DFT results

CaY2O4 [Fd-3m, No. 227]; r2SCAN+U, scaled to measurement; energy of Mn²⁺'s emission from r2SCAN+U: 2.72 eV
MgZrO3 [R-3, No. 148]; r2SCAN+U, scaled to measurement; energy of Mn²⁺'s emission from r2SCAN+U: 1.86 eV
spinel ZnGa2O4 [Fd-3m]; r2SCAN+U, scaled to measurement; energy of Mn²⁺'s emission from r2SCAN+U: 2.48 eV
K2NiF4-type Rb2MgF4 [I4/mmm]; r2SCAN+U, scaled to measurement; energy of Mn²⁺'s emission from r2SCAN+U: 2.10 eV